r2SCAN run on Sr2InNbO6 [Fm-3m] finished: electron DOS effective mass = 12 m_e, N_c at 300 K = 1e+21 cm^-3, ΔE to next CB = 0.00 eV, m_h* = 2.0 m_e, density of states effective mass of holes = 5.9 m_e, effective density of states in the valence band at 300 K = 3.6e+20 cm^-3
r2SCAN run on Sc3Mg3CuGe2 [P-62m] finished: principal EFG component V_zz at the Ge site = -3.31 ×10²¹ V/m², Ge quadrupolar asymmetry parameter η_Q = 0.00, unsigned quadrupole coupling constant (QCC) of Ge = 15.7 MHz, highest Ge NQR frequency = 2.62 MHz
r2SCAN run on RbMg4SbBi2 [No. 123], on the lattice of CsMg4SbBi2 (remark: without LO-TO splitting) finished: highest phonon wavenumber at q = 0 (without LO–TO splitting) = 264 cm⁻¹
HSE06 run on Pt7Ir [No. 225] finished: DOS within ~0.4 eV of E_F = 1.080 states/eV per atom
r2SCAN run on Ti2MoGe [No. 123] finished: CIELAB lightness L* = 79, colour parameter a* = 2, b* value = -1, C* value in CIELAB color space = 2
PBEsol run on Mg2HgSSe2 [No. 156] (remark: without LO-TO splitting) finished: highest phonon wavenumber at q = 0 (without LO–TO splitting) = 312 cm⁻¹
r²SCAN+U run on Y2CoGeO6 [No. 14] finished: average Bader volume per Y atom = 11.9 Å³, average Bader volume per Co atom = 8.8 Å³, average Bader volume per Ge atom = 6.0 Å³, average Bader volume per O atom = 12.0 Å³
r2SCAN run on CaFeTa2N4 [No. 63] finished: Fe spin moment magnitude (with SOC) = 1.85 μB
PBEsol+DMFT run on MnCdZnO3 [No. 164], on the lattice of MgCdZnO3 finished: largest paramagnetic-state d-shell local moment at long times = 4.833 μB, max. d-shell μ_inst = 4.850 μB
r²SCAN+rVV10 with HSE06 band edges run on orthorhombic silicon disulfide (010) deposited on cubic lead selenide (100) finished: valence-band edge of SiS2 above that of PbSe = -2.45 eV
r2SCAN run on La3Cu2 [No. 139] finished: volume = 27 A^3/atom
r²SCAN+SOC run on SiOF2 [No. 52], holes (remark: The holes are so heavy that they may hop rather than move in bands, which the calculation assumes) finished: maximum power factor per unit relaxation time (PF/τ) at 300 K = 8.9 ×10¹⁰ W/(m K² s), maximum power factor per unit relaxation time (PF/τ) at 600 K = 15 ×10¹⁰ W/(m K² s), maximum power factor per unit relaxation time (PF/τ) at 900 K = 17 ×10¹⁰ W/(m K² s)
r2SCAN run on Y3Mg3Au2Zn [No. 189] finished: shear modulus G = 28.8 GPa, modulus of elasticity = 76.0 GPa, Poisson's coefficient ν = 0.32, density = 6.52 g/cm³, bulk modulus = 70.7 GPa, universal anisotropy index A^U = 1.4
r2SCAN run on TaNiRuRh [No. 47] finished: unscreened plasma frequency = 5.07 eV, rms Fermi velocity ⟨v_F²⟩^(1/2) = 4.25 ×10⁵ m/s, ρ_0 × λ = 9.19 ×10⁻¹⁶ Ω m², minimum plasma energy ħω_p = 4.25 eV, plasma frequency along the direction where it is highest = 5.85 eV, ρ_0λ along the best axis = 6.68 ×10⁻¹⁶ Ω m²
MS-B86bl run on Hf4Pt2In5 [No. 10] (remark: doubtful: it includes the strain energy of another functional's geometry) finished: E_form = -0.5 eV/atom
r²SCAN+rVV10 run on TlErTe2 [No. 166] finished: in-plane (ab) hole effective mass = 0.28 m_e, m_h* along c = 0.15 m_e
r2SCAN run on Sr2NiAsN [No. 123] finished: number of 3d electrons per nickel atom in filled states = 8.6, band center ε_3d − E_F of occupied Ni states = -2.10 eV, number of 4s electrons per arsenic atom in filled states = 1.8, band center ε_4s − E_F of occupied As states = -9.83 eV, number of 4p electrons per arsenic atom in filled states = 4.5, band center ε_4p − E_F of occupied As states = -1.73 eV
r2SCAN run on MgIrIn4 [No. 140] finished: single-crystal elastic constant C11 = 118 GPa, single-crystal elastic constant C12 = 51.5 GPa, single-crystal elastic constant C13 = 58.1 GPa, single-crystal elastic constant C33 = 134 GPa, single-crystal elastic constant C44 = 18.0 GPa, single-crystal elastic constant C66 = 35.8 GPa
r2SCAN run on Ba2CoRhGa6 [R-3m] finished: volume = 21 A^3/atom
r2SCAN run on Ag2AuZn6 [No. 15] finished: DOS at E_F with SOC = 0.25 per eV per atom
r2SCAN run on NaMnSb [No. 129] finished: mean force-constant self-term for Na = 25 N/m, mean force-constant self-term for Mn = 85 N/m, mean force-constant self-term for Sb = 99 N/m
r²SCAN shifted to the HSE06 gap run on Ba3Al2(PO4)4 [No. 2] finished: static index of refraction (electronic only) = 1.61, high-frequency dielectric constant ε_∞ = 2.60, index of refraction at 589 nm = 1.62, zero-frequency electronic birefringence Δn(0) = 0.007, Δn at 589 nm = 0.007, Abbe no. = 77
r²SCAN+SOC run on CrIr3 [Pm-3m] finished: magnetic moment per atom = 0.4 μ_B/atom
a dielectric-dependent hybrid+SOC run on β-AlGaO3/β-Ga2O3 on β-AlGaO3(010) finished: conduction-band edge of β-Ga2O3 above that of β-AlGaO3 = -1.15 eV, theoretical band gap E_g of β-AlGaO3 = 6.41 eV, theoretical band gap E_g of β-Ga2O3 = 5.23 eV
HSE06 run on CsErSiS4 [No. 19] (remark: 4f levels left out) finished: theoretical minimum direct band gap = 4.00 eV
r2SCAN run on low cristobalite (silicon(IV) oxide), at 300 K finished: cubic anharmonicity of the forces at classical thermal amplitudes as a percentage of the harmonic term = 12
r²SCAN with HSE06 band edges run on MgAl2SiN4 [No. 121], silicon-site boron (remark: further charges may be stable) finished: (0/−) CTL above the VBM = 1.73 eV, (0/−) CTL below the CBM = 2.75 eV
r2SCAN run on MgZnS2 [No. 33] (remark: signs depend on the cell's orientation) finished: electronic EO coefficient r33^el = -0.72 pm/V, electronic EO coefficient r42^el = 0.37 pm/V, electronic EO coefficient r51^el = 0.37 pm/V, electronic EO coefficient r13^el = 0.38 pm/V, electronic EO coefficient r23^el = 0.38 pm/V
r²SCAN+rVV10 run on R-3m RbTbSe2(0001) on P42/mbc SeO2(100) finished: ideal work of separation = 0.60 J/m^2, shortest nearest-neighbour distance across the interface = 2.77 angstrom, potential step due to the interface dipole = -4.54 eV
HSE06+SOC run on ZnHfN2 [No. 141], holes finished: maximum power factor per unit relaxation time (PF/τ) at 300 K = 16 ×10¹⁰ W/(m K² s), maximum power factor per unit relaxation time (PF/τ) at 600 K = 43 ×10¹⁰ W/(m K² s), maximum power factor per unit relaxation time (PF/τ) at 900 K = 67 ×10¹⁰ W/(m K² s)
r2SCAN run on Ti3MnNi2Ga3 [No. 189] finished: mean-field estimate of the ordering temperature = 43 K, magnon bandwidth = 160 meV
r2SCAN run on TiCu4Zn3 [No. 123] finished: unscreened plasma frequency = 4.41 eV, rms Fermi velocity ⟨v_F²⟩^(1/2) = 4.99 ×10⁵ m/s, ρ_0 × λ = 14.0 ×10⁻¹⁶ Ω m², minimum plasma energy ħω_p = 3.91 eV, plasma frequency along the direction where it is highest = 4.64 eV, ρ_0λ along the best axis = 13.5 ×10⁻¹⁶ Ω m²